Simulation summary

GGA-PBEsol predicts that KLaHfTiO6 in Pmm2 has a unit-cell volume of 256.2 Å³ and a number of atoms in the cell of 20. r2SCAN+rVV10 gives HfNbS3Te in P3m1 a unit-cell volume (Z = 1) of 135.7 Å³. r²SCAN predicts that Cs2KRbPt2C4 in Cm has a unit-cell volume of 547.5 Å³ and a number of formula units Z of 2. GGA-PBE predicts that Hf2Ga in I4/mcm has a unit-cell volume (12 atoms) of 238.6 Å³. GGA-PBEsol gives Cu4GaNbO8 in I-4m2 a unit-cell volume (Z = 2) of 320.4 Å³. PET-OMat-S (machine-learned potential) predicts that PtSb4 in Ccce has a unit-cell volume (20 atoms) of 512.5 Å³. r²SCAN predicts that Rb16K7PbRh8Cl48 in Cm has a unit-cell volume of 5242 Å³ and a number of atoms in the cell of 160. r2SCAN+U+rVV10 predicts that TiGeO3 in R-3 has a unit-cell volume (hexagonal axes, Z = 6) of 414.9 Å³. GGA-PBEsol gives Co3PtCu in R3m a unit-cell volume (hexagonal axes, 15 atoms) of 177.5 Å³. MACE-MPA-0 (machine-learned potential) gives Bi2GeO5 in Cmc2_1 a unit-cell volume (Z = 4) of 487.7 Å³. r²SCAN gives CaCu2(BO3)2 in I-42m a unit-cell volume of 499.8 Å³ and a number of atoms in the cell of 44. HSE gives ordered Ba0.2Ca0.8Te in C2/m a unit-cell volume of 692.3 Å³ and a number of atoms in the cell of 20. HSE06+D3 gives Mn3SeS2 in Imm2 a unit-cell volume (12 atoms) of 265.9 Å³. GGA-PBEsol gives Ba3LaO4 in Pmn2_1 a unit-cell volume (Z = 2) of 373.7 Å³. EAM (force field) gives PdAu3 in I4/mmm a unit-cell volume of 131.2 Å³ and a number of formula units Z of 2. r2SCAN+U predicts that MgFeF6 in P2_1/c has a unit-cell volume of 197.6 Å³ and a number of atoms in the cell of 16. DFT-LDA gives CaPtCu2 in R3m a unit-cell volume (hexagonal axes, 12 atoms) of 215.0 Å³. r²SCAN predicts that U2Co5B4 in Fmmm has a unit-cell volume (44 atoms) of 484.9 Å³. r2SCAN+rVV10 gives Te2Se4 in P-1 a unit-cell volume of 176.9 Å³ and a number of atoms in the cell of 6. r²SCAN predicts that neodymium sesquisulfide in Pnma has a unit-cell volume (Z = 4) of 478.0 Å³. GGA-PBEsol gives YZr3N4 in Cmmm a unit-cell volume (16 atoms) of 196.7 Å³ and a volume per atom of 12.29 Å³. r2SCAN+rVV10 gives TiPdAl in P63/mmc a unit-cell volume of 90.52 Å³, a number of formula units Z of 2 and a volume per atom of 15.09 Å³. GGA-PBEsol predicts that 4H-zinc(II) selenide has a unit-cell volume (Z = 4) of 179.3 Å³ and a volume per atom of 22.42 Å³. r²SCAN predicts that BiScO4 in Cmmm has a unit-cell volume of 154.6 Å³ and a number of atoms in the cell of 12.